Simulation summary

[HSE06] monoclinic TiMn2P12 in No. 15: magnitude of the largest Mn magnetic moment within atomic spheres = 0.84 μ_B, magnitude of the largest Ti magnetic moment within atomic spheres = 0.68 μ_B